{"compound": "AlCuRh2", "space_group": "P4mm, No. 99", "method": "LDA", "volume of the conventional unit cell [Å³]": 50.63, "number of atoms in the cell": 4}
{"compound": "HfTiGe2O8", "space_group": "Immm", "method": "r²SCAN", "unit-cell volume [Å³]": 250.3, "number of atoms in the cell": 24}
{"compound": "CoMn2Ni", "space_group": "Cmmm, No. 65", "method": "PET-OMat-S (machine-learned potential)", "unit-cell volume [Å³]": 84.83, "number of atoms in the cell": 8}
{"compound": "Cl4Tc", "space_group": "Fdd2, No. 43", "method": "r2SCAN+rVV10", "unit-cell volume [Å³]": 910.8, "number of atoms in the cell": 40}
{"compound": "MnP-type SV", "method": "r²SCAN", "volume of the conventional unit cell [Å³]": 108.1, "number of atoms in the cell": 8}
{"compound": "Ag3NbO4", "space_group": "I-42m", "method": "GGA-PBEsol", "cell volume (Z = 2) [Å³]": 253.2}
{"compound": "Cl6Fr2InTl3", "space_group": "Amm2, No. 38", "method": "r2SCAN+rVV10", "unit cell volume (Z = 2) [Å³]": 861.9}
{"compound": "Pr3Sb5Ti", "space_group": "P63/mcm, No. 193", "method": "r2SCAN+rVV10", "unit cell volume (18 atoms) [Å³]": 486.0}
{"compound": "CoO3Sn", "space_group": "R-3, No. 148", "method": "HSE", "volume of the conventional unit cell (hexagonal axes) [Å³]": 341.3, "number of atoms in the cell": 30, "volume per atom [Å³]": 11.38}
{"compound": "KSbP2S6", "space_group": "P21", "method": "r²SCAN", "unit-cell volume (20 atoms) [Å³]": 513.6}
{"compound": "CaH3O3Rb", "space_group": "R3c, No. 161", "method": "r2SCAN+rVV10", "unit-cell volume (hexagonal axes) [Å³]": 599.0, "number of atoms in the cell": 48}
{"compound": "Ba3Y", "space_group": "P-6m2, No. 187", "method": "HISS", "conventional cell volume [Å³]": 216.7, "number of atoms in the cell": 4}
{"compound": "BiPSc2", "space_group": "P63/mmc, No. 194", "method": "HSE", "volume of the conventional unit cell [Å³]": 180.3, "number of formula units Z": 2}
{"compound": "C2TeZn5", "space_group": "P-62m, No. 189", "method": "BLYP+D3", "cell volume V (Z = 1) [Å³]": 135.1}
{"compound": "C15 W2Zr", "method": "LDA", "unit cell volume [Å³]": 426.5, "number of formula units Z": 8, "volume per atom [Å³]": 17.77}
{"compound": "NbO8TaY2", "space_group": "P1, No. 1", "method": "r2SCAN+D3(BJ)-ATM", "volume of the unit cell [Å³]": 141.8, "number of atoms in the cell": 12}
{"compound": "TiCd2", "space_group": "P6/mmm", "method": "r²SCAN", "cell volume V [Å³]": 59.26, "number of atoms in the cell": 3}
{"compound": "CaMgGe2N4", "space_group": "I-4", "method": "r²SCAN", "unit cell volume [Å³]": 199.0, "number of formula units Z": 2, "volume per atom [Å³]": 12.44}
{"compound": "hexagonal Pd2Ge", "space_group": "P-62m", "method": "MACE-MPA-0 (machine-learned potential)", "unit-cell volume [Å³]": 139.3, "number of formula units Z": 3}
{"compound": "Co2Mg", "space_group": "P63/mmc, No. 194", "method": "r²SCAN", "unit-cell volume (24 atoms) [Å³]": 315.8}
{"compound": "BaFeO6Sb2", "space_group": "R3, No. 146", "method": "MACE-MPA-0 (machine-learned potential)", "cell volume V (hexagonal axes, 30 atoms) [Å³]": 536.8}
{"compound": "Ca2GePd4Sb2Si", "space_group": "Amm2, No. 38", "method": "BEEF-vdW", "unit cell volume [Å³]": 425.1, "number of formula units Z": 2}
{"compound": "CuO3Si", "space_group": "R-3, No. 148", "method": "r²SCAN", "unit cell volume (hexagonal axes) [Å³]": 265.4, "number of formula units Z": 6}
{"compound": "L10 FePt", "space_group": "P4/mmm, No. 123", "method": "EAM (force field)", "volume of the conventional unit cell (Z = 1) [Å³]": 25.69}
{"compound": "Ga4Se3S", "space_group": "Cm", "method": "r2SCAN+D3(BJ)", "volume of the conventional unit cell (16 atoms) [Å³]": 379.4, "volume per atom [Å³]": 23.71}
{"compound": "GaTe2Tl", "space_group": "I4/mcm, No. 140", "method": "r2SCAN+D3", "unit-cell volume (16 atoms) [Å³]": 492.0}
{"compound": "Ti2Zr", "space_group": "Cmcm, No. 63", "method": "r²SCAN", "cell volume (12 atoms) [Å³]": 232.1}
{"compound": "Ba35GdGe15O4Sn", "space_group": "Pm, No. 6", "method": "r²SCAN", "volume of the unit cell (56 atoms) [Å³]": 2026}
{"compound": "fluorite-type CoSi2", "space_group": "Fm-3m, No. 225", "method": "LDA", "unit cell volume [Å³]": 147.7, "number of atoms in the cell": 12}
{"compound": "GePt6Si", "space_group": "I-42m, No. 121", "method": "HSE", "volume of the conventional unit cell [Å³]": 237.8, "number of formula units Z": 2, "volume per atom [Å³]": 14.86}
{"compound": "KTe2Y", "space_group": "R-3m, No. 166", "method": "HSE", "unit cell volume (hexagonal axes, 12 atoms) [Å³]": 428.1, "volume per atom [Å³]": 35.68}
{"compound": "Ca6NiPtY2", "space_group": "Amm2, No. 38", "method": "r²SCAN", "unit cell volume (20 atoms) [Å³]": 683.0}